First-principles data

When Nb2TiC3 in Immm is calculated with WC, the density of states N(E) averaged over approximately E$_{F}$ ± 0.2 eV is 0.329 states/eV per atom.

When B2 RuAl in Pm-3m, #221 is calculated with DFT-PBEsol, the density of states N(E) averaged over approximately E$_{F}$ ± 0.2 eV is 0.778 states/eV per atom, the Fermi-surface average of v$_{F}$ is 5.671 10⁵ m/s, the orientationally averaged unscreened plasma frequency is 7.900 eV and the (ρλ)_avg over directions is 5.506 10⁻¹⁶ Ω m².

We ran PW91 on TiNiSi$_{4}$ in F222, #22 and found that its density of states N(E) averaged over approximately E$_{F}$ ± 0.2 eV is 0.560 states/eV per atom.

When AuNi$_{3}$ in Pm-3m, #221 is calculated with LAK, the density of states N(E) averaged over approximately E$_{F}$ ± 0.2 eV is 1.168 states/eV per atom, the Fermi-surface average of v$_{F}$ is 2.766 10⁵ m/s, the spin polarisation of the electronic states near the Fermi level is -78.42 % and the largest on-site spin moment is 0.857 Bohr magnetons.

When Ga$_{2}$CS in P6$_{3}$/mmc, #194 is calculated with DFT-PBEsol, the density of states N(E) averaged over approximately E$_{F}$ ± 0.2 eV is 0.173 states/eV per atom, the elastic modulus C$_{11}$ is 239.2 GPa, the elastic modulus C$_{12}$ is 106.8 GPa, the elastic modulus C$_{13}$ is 59.07 GPa, the elastic modulus C$_{33}$ is 287.5 GPa and the elastic modulus C$_{44}$ is -0.47 GPa.

When HfP$_{2}$ in P6/mmm, #191 is calculated with DFT (LDA), the density of states N(E) averaged over approximately E$_{F}$ ± 0.2 eV is 0.620 states/eV per atom and the Fermi-surface average of v$_{F}$ is 7.228 10⁵ m/s.

When ZrTi$_{2}$NbN$_{4}$ in P4mm, #99 is calculated with DFT-PBEsol, the density of states N(E) averaged over approximately E$_{F}$ ± 0.2 eV is 0.406 states/eV per atom, the Voigt–Reuss–Hill shear modulus is 169.2 GPa, the Young's modulus (Voigt–Reuss–Hill average) is 425.3 GPa, the elastic modulus C$_{11}$ is 504.9 GPa, the elastic modulus C$_{12}$ is 250.7 GPa and the elastic modulus C$_{13}$ is 130.1 GPa.

When TiGe$_{3}$ in I4/mmm, #139 is calculated with rev-vdW-DF2, the density of states N(E) averaged over approximately E$_{F}$ ± 0.2 eV is 0.623 states/eV per atom and the Fermi-surface average of v$_{F}$ is 4.679 10⁵ m/s.

When Hf2ZrCN2 in P-3m1 is calculated with DFT (r2SCAN), the density of states N(E) averaged over approximately E$_{F}$ ± 0.2 eV is 0.265 states/eV per atom, the Voigt–Reuss–Hill shear modulus is 183.4 GPa, the Young's modulus (Voigt–Reuss–Hill average) is 446.6 GPa, the elastic modulus C$_{11}$ is 503.4 GPa, the elastic modulus C$_{12}$ is 134.2 GPa and the elastic modulus C$_{13}$ is 154.8 GPa.

When B2 TiRu in Pm-3m, #221 (at 6 GPa) is calculated with LDA (VWN), the density of states N(E) averaged over approximately E$_{F}$ ± 0.2 eV is 0.274 states/eV per atom and the Fermi-surface average of v$_{F}$ is 6.885 10⁵ m/s.

We ran LDA (VWN) on Mg$_{3}$BPb in Pm-3m, #221 and found that its density of states N(E) averaged over approximately E$_{F}$ ± 0.2 eV is 0.516 states/eV per atom.

When TaAl in Cmmm, #65 is calculated with rev-vdW-DF2, the density of states N(E) averaged over approximately E$_{F}$ ± 0.2 eV is 0.370 states/eV per atom.